Simulation summary

r2SCAN gives the (101) surface of BaSr2SiO5 (I4/mcm) (remark: on (101), with the saddle 0.09 eV below the gas) a H2 dissociation barrier starting from the gas-phase molecule at the r2SCAN level of 0 eV.
r2SCAN predicts that wurtzite mercuric sulfide(10-10) (remark: on (10−10), nearest to Hg and S) has a H2 dissociation barrier starting from the gas-phase molecule at the r2SCAN level of 1.05 eV and a r2SCAN transition-state energy for H2 dissociation of 1.05 eV.